{"formula": "ramanite-(Rb) (RbB₅O₆(OH)₄·2H₂O)", "xc": "r²SCAN+rVV10 and r²SCAN", "maximum longitudinal piezoelectric modulus e [C m⁻²]": 0.10, "highest longitudinal piezoelectric charge constant d [pC/N]": 9.9, "maximum shear piezoelectric coefficient d [pC/N]": 15.6, "effective g_33 along the optimum direction [mV m/N]": 281, "square of the largest thickness-shear coupling factor k [%]": 3.1, "highest transverse thin-film piezoelectric coefficient e_31,f [C m⁻²]": 0.16}
{"formula": "RbTl4AgO2S", "sg": "P4/mmm", "xc": "PBEsol+D3(BJ)", "remark": "doubtful: it includes the strain energy of another functional's geometry", "mixing energy relative to Rb₅AgO₂S and Tl₅AgO₂S in the P4/mmm structure [meV per atom]": 3.698}
{"formula": "non-crystalline Ta₀.₃₅Te₀.₆₅Ox", "xc": "r²SCAN+rVV10", "remark": "a learned potential made the glass", "dens. [g/cm³]": 6.18}
{"formula": "Sc₂RuPd", "sg": "Fm3̄m", "xc": "r²SCAN", "volume [Å3/atom]": 16.9}
{"formula": "ilmenite-type MnVO₃", "sg": "P1̄", "xc": "r²SCAN+U", "upper limit of the phonon spectrum [cm^-1]": 759, "maximum ω_LO(Γ) [cm^-1]": 759, "mean vibrational frequency [cm^-1]": 359, "first-moment Debye temperature [K]": 689, "width of the widest forbidden frequency range between phonon bands [cm^-1]": 0, "zero-point vibrational energy (ZPVE) [meV per atom]": 66.8}
{"formula": "CuTcO₄Br", "sg": "P1̄", "xc": "r²SCAN", "volume [Å3/atom]": 17.3}
{"formula": "Ba2LuRuO6", "sg": "Fm-3m", "xc": "r²SCAN and HSE06", "electronic contribution to the dielectric constant": 5.12, "ionic contribution to the dielectric constant": 19.9, "RI": 2.26, "n_max − n_min": 0.000, "reflectivity below the band gap": 0.150, "electronic polarisability [Å³ per formula unit]": 19.6}
{"formula": "BaAu₃GaS₄", "sg": "P2₁/c", "xc": "r²SCAN", "mass per unit volume [g/cm³]": 6.65, "E_hull (compound itself excluded from the hull) [meV per atom]": 22, "cohesive energy [eV/atom]": 3.86}
{"formula": "UNi₄Zn", "sg": "F4̄3m", "case": "biaxial ε_∥ = +1.6%, (001) plane", "xc": "LDA+SOC", "volume [Å3/atom]": 12.7}
{"formula": "Rh2O3(III)-type indium oxide", "case": "hole transport", "xc": "HSE06+SOC", "remark": "The holes are so heavy that they may hop rather than move in bands, which the calculation assumes", "thermoelectric power at 300 K and a carrier density of 1e+18 cm⁻³ [μV/K]": 825, "thermoelectric power at 300 K and a carrier density of 1e+19 cm⁻³ [μV/K]": 627, "thermoelectric power at 300 K and a carrier density of 1e+20 cm⁻³ [μV/K]": 429, "thermoelectric power at 300 K and a carrier density of 1e+21 cm⁻³ [μV/K]": 233}
{"formula": "PbSiH2F8", "sg": "C2/m", "xc": "r²SCAN+rVV10", "H 1s electron count per atom (filled states)": 0.3, "barycentre of the filled part of the H 1s band referenced to the valence band edge E_v [eV]": -6.36, "F 2p electron count per atom (filled states)": 5.6, "barycentre of the filled part of the F 2p band referenced to the valence band edge E_v [eV]": -2.53}
{"formula": "SrB₂Se₄", "sg": "Cc", "xc": "r²SCAN+SOC", "spin splitting ΔE_VB [meV]": 8, "spin-splitting parameter α of the valence band [eV Å]": 0.15, "conduction-band spin splitting [meV]": 10}
{"formula": "vanadium-gallium", "sg": "P4/mmm", "experiment": "V3Ga (Pm-3n): Debye temperature = 310 K (calorimetric, 0 K value, argon-quenched from 1250 °C)", "xc": "r²SCAN", "remark": "metallic, and in good metals electrons carry most of the heat", "K/G": 1.53, "longitudinal sound velocity [km s⁻¹]": 6.05, "shear wave velocity [km s⁻¹]": 3.58, "average speed of sound [km s⁻¹]": 3.96, "Debye temp. [K]": 491, "minimum lattice thermal conductivity [W/(m K)]": 1.3}
{"formula": "Ca₂Y₃Si₃O₁₃", "sg": "P6₃/m", "xc": "r²SCAN", "remark": "has imaginary modes; may be too low, without LO-TO splitting", "upper limit of the phonon spectrum [cm^-1]": 1017}
{"formula": "Ca0.492Mg0.508O", "sg": "Fm-3m", "case": "random alloy", "xc": "r²SCAN", "E_mix [meV per atom]": 108.0, "regular solution parameter Ω [eV per shared site]": 0.864, "mass per unit volume [g/cm³]": 3.44, "volume expansion relative to Vegard's rule [%]": 2.1}
{"formula": "ScIr4Zn8", "sg": "I4/mmm", "xc": "r²SCAN", "theoretical E_gap [eV]": 0.00}